Simulation summary

Compound	Symmetry	Theory	Permittivity at 633 nm (ε1)	Permittivity at 633 nm (ε2)
ThCr2Si2-type Ni2LaAs2	-	DFT (r2SCAN)	-0.76	11
RhCaSb2	#160	r2SCAN+rVV10	1.7	14